First-principles data

La3Y3Zn3Al2Ga [Imm2] | hybrid DFT (HSE06) | unit cell volume (24 atoms) 607.2 Å³
Hf2CrIr [P4/mmm] | hybrid DFT (HSE06) | unit cell volume (Z = 1) 68.89 Å³
antifluorite dimagnesium plumbide | vdW-DF-cx | unit cell volume (12 atoms) 326.7 Å³
BAl3N2As2 [Cm] | DFT-PBEsol | unit cell volume 222.4 Å³ | number of atoms in the cell 16
CeAuSn [P63/mmc] | DFT (r2SCAN) | unit cell volume (Z = 2) 155.9 Å³
GdF3 [P63/m] | DFT (r2SCAN) | unit cell volume (Z = 2) 113.0 Å³
SrGa4S7 [C2/c] | DFT-PBEsol | unit cell volume 1154 Å³ | number of formula units Z 4
ZrCu8Cd3 [R3m] | DFT (r2SCAN) | unit cell volume (hexagonal axes) 515.2 Å³ | number of atoms in the cell 36
Nb8Cu [I4/mmm] | DFT (r2SCAN) | unit cell volume 313.2 Å³ | number of formula units Z 2 | volume per atom 17.40 Å³
Ba3Ta2O3S4 [P63] | DFT (r2SCAN) | unit cell volume 559.9 Å³ | number of formula units Z 2
simple cubic Bi [Pm-3m] | DFT-PBE | unit cell volume (1 atom) 35.04 Å³
nitrate of soda [R32] | SevenNet-0 (machine-learned potential) | unit cell volume (hexagonal axes, 15 atoms) 201.0 Å³
PtNi3 [Cmmm] | DFT-PBE | unit cell volume 98.25 Å³ | number of formula units Z 2
Pb3Ge13 [P3m1] | DFT-PBE | unit cell volume 436.4 Å³ | number of atoms in the cell 16 | volume per atom 27.27 Å³
TaNbMn4 [P-3m1] | DFT (r2SCAN) | unit cell volume (12 atoms) 173.5 Å³
Ca3AgSn12 [P4/mmm] | DFT (r2SCAN) | unit cell volume 421.0 Å³ | number of atoms in the cell 16